DFT results

[r2SCAN] Ba7In4Ge9 in Fmm2: conventional cell volume = 2502 Å³, number of formula units Z = 4
[r2SCAN] FeN (iron nitride) in Pmmn: conventional cell volume (12 atoms) = 140.9 Å³, volume per atom = 11.74 Å³
[rigid-ion Morse (force field)] malayaite (SnCaSiO₅): conventional cell volume (32 atoms) = 400.1 Å³, volume per atom = 12.50 Å³
[LDA] Cu₆GaGe (copper gallium germanide) in P6̄m2: conventional cell volume (Z = 1) = 94.01 Å³
[MACE-MPA-0 (machine-learned potential)] Y₃LuB₄ (yttrium lutetium boride) in Cm: conventional cell volume (16 atoms) = 292.0 Å³
[r2SCAN] NiPtSi₂ (nickel platinum silicide) in Pmc2₁: conventional cell volume = 107.9 Å³, number of atoms in the cell = 8, volume per atom = 13.49 Å³
[r2SCAN] ScCu4Cd in F-43m: conventional cell volume (Z = 4) = 341.8 Å³, volume per atom = 14.24 Å³
[r2SCAN] PtNiSi in P3m1: conventional cell volume (Z = 2) = 80.69 Å³
[PET-MAD-S 1.6 (machine-learned potential)] VPt4Pd2 in C2/m: conventional cell volume (14 atoms) = 208.0 Å³
[HSEsol] Y2Ge2O7 in P43212: conventional cell volume = 561.9 Å³, number of formula units Z = 4
[SevenNet-0 (machine-learned potential)] InAlTe₃ (indium aluminum telluride) in Pm3̄m: conventional cell volume (5 atoms) = 170.8 Å³, volume per atom = 34.16 Å³
[r2SCAN+rVV10] InCd₂SbTe₂ in Imm2: conventional cell volume = 416.6 Å³, number of formula units Z = 2, volume per atom = 34.72 Å³
[PET-MAD-S 1.6 (machine-learned potential)] Hg₂Zn₂SSe₃ in P3m1: conventional cell volume = 201.6 Å³, number of formula units Z = 1
[PW91] cubic BiLi₃: conventional cell volume (Z = 4) = 308.1 Å³, volume per atom = 19.26 Å³
[PBEsol] Tm6Ni2Sn in Immm: conventional cell volume = 834.8 Å³, number of atoms in the cell = 36, volume per atom = 23.19 Å³
[r2SCAN+D3(BJ)] AlRuCaBaO₆ in F4̄3m (remark: not the ground state): conventional cell volume = 461.0 Å³, number of atoms in the cell = 40, volume per atom = 11.52 Å³
[PBE] ScTe (scandium telluride) in P6₃mc: conventional cell volume (Z = 2) = 136.2 Å³
[r2SCAN+rVV10] GaZnY₃CaSe₈ in Pmn2₁: conventional cell volume = 770.6 Å³, number of atoms in the cell = 28
[PBEsol] Sc₂Se₃ (scandium selenide) in R3̄c: conventional cell volume (hexagonal axes, 30 atoms) = 705.8 Å³
[r2SCAN] AuCu3-type Pd₃Mg: conventional cell volume (Z = 1) = 60.72 Å³, volume per atom = 15.18 Å³
[MACE-MPA-0 (machine-learned potential)] SnMg₂PBr₃ in P4/mmm: conventional cell volume (Z = 1) = 183.1 Å³
[r2SCAN+rVV10] In₂SiS₄ in I222: conventional cell volume (14 atoms) = 362.9 Å³
[r2SCAN] Sc2CoGa8 in P4/mmm: conventional cell volume (11 atoms) = 177.6 Å³, volume per atom = 16.15 Å³
[rev-vdW-DF2] MoSe₃ (molybdenum selenide) in Pnma: conventional cell volume = 413.2 Å³, number of formula units Z = 4
[r2SCAN] In5Sb3As2 in C2: conventional cell volume = 647.9 Å³, number of formula units Z = 2, volume per atom = 32.39 Å³
[r2SCAN] intermetallic CoPt₂ in P3̄m1: conventional cell volume (Z = 1) = 42.48 Å³
[PBEsol] Ge₂ZrSiO₆ in Pmm2: conventional cell volume = 121.3 Å³, number of formula units Z = 1, volume per atom = 12.13 Å³
[r2SCAN] LuGa3 in Pm-3m: conventional cell volume (Z = 1) = 72.16 Å³
[HSE06] YBiAl₂O₆ (yttrium bismuth aluminum oxide) in R3: conventional cell volume (hexagonal axes) = 315.3 Å³, number of formula units Z = 3, volume per atom = 10.51 Å³
[PET-OMat-S (machine-learned potential)] Ga4BAs3Sb2 in R3m: conventional cell volume (hexagonal axes) = 725.9 Å³, number of atoms in the cell = 30
[r2SCAN+rVV10] Mg3VN2Se2 in Cmcm: conventional cell volume = 2458 Å³, number of formula units Z = 20, volume per atom = 15.36 Å³
[r2SCAN+D3(BJ)] RbH₂I in Pmmn: conventional cell volume = 217.8 Å³, number of formula units Z = 2